Simulation summary

| formula | space group | functional | remark | result |
|---|---|---|---|---|
| Ge2TaV2W | #99 | LDA | - | unit cell volume (Z = 1) 85.25 Å³; volume per atom 14.21 Å³ |
| BPt2 | #225 | MS-B86bl | - | unit cell volume 152.5 Å³; number of formula units Z 4 |
| PtTa | #51 | HISS+SOC | - | unit cell volume 63.85 Å³; number of formula units Z 2 |
| AlB2Cr2 MAB phase | - | MACE-MPA-0 (machine-learned potential) | - | unit cell volume 94.68 Å³; number of formula units Z 2 |
| HfS4Sc2 | #12 | r2SCAN+rVV10 | - | unit cell volume (14 atoms) 271.0 Å³ |
| FrNbN2 | Fd-3m | PBEsol | - | unit cell volume (32 atoms) 699.7 Å³ |
| Mg3BiSb | P3m1 | r2SCAN+rVV10 | - | unit cell volume (5 atoms) 133.6 Å³ |
| As2Ba4Cr4HfO8Sc2V2 | #123 | r2SCAN | - | unit cell volume 378.1 Å³; number of formula units Z 1; volume per atom 16.44 Å³ |
| CdSSeZn | #25 | r2SCAN | - | unit cell volume 95.72 Å³; number of atoms in the cell 4 |
| Mo5Pt3 | #65 | r2SCAN | - | unit cell volume 244.4 Å³; number of atoms in the cell 16 |
| S3Sc6Sn | #11 | r2SCAN | - | unit cell volume (20 atoms) 410.2 Å³ |
| NbTe4W | #187 | rev-vdW-DF2 | - | unit cell volume 157.9 Å³; number of formula units Z 1 |
| Fe4MnNi2 | #166 | PBE | - | unit cell volume (hexagonal axes) 243.9 Å³; number of formula units Z 3 |
| C4CuN4Ni | #63 | BEEF-vdW | doubtful: it relaxed to a cell whose proportions differ from the given one's by over 8% | unit cell volume (Z = 4) 686.5 Å³ |
| C3ClN | #11 | r2SCAN+D4 | - | unit cell volume 176.0 Å³; number of formula units Z 2 |
| SbScSe2Te | #160 | PBE+D3(BJ) | - | unit cell volume (hexagonal axes) 393.3 Å³; number of atoms in the cell 15 |
| AlV2 | #69 | N12 | - | unit cell volume (12 atoms) 160.6 Å³ |
| BNb2 | #160 | PBEsol | - | unit cell volume (hexagonal axes, 18 atoms) 250.6 Å³; volume per atom 13.92 Å³ |
| Al2AsGa3N4 | #8 | r2SCAN | - | unit cell volume (Z = 2) 253.7 Å³ |
| BeGeLi | #216 | PBE | - | unit cell volume 167.6 Å³; number of atoms in the cell 12 |
| NbTa3W2 | #123 | HSE12 | - | unit cell volume 103.0 Å³; number of formula units Z 1 |
| beta-MoB | Cmcm | WC | - | unit cell volume 82.03 Å³; number of atoms in the cell 8 |
| YInGa2Al2N6 | P1 | MACE-MPA-0+D3(BJ) (machine-learned potential) | - | unit cell volume (12 atoms) 150.3 Å³ |
| RuTa4Te4 | #15 | r2SCAN | - | unit cell volume (36 atoms) 1046 Å³ |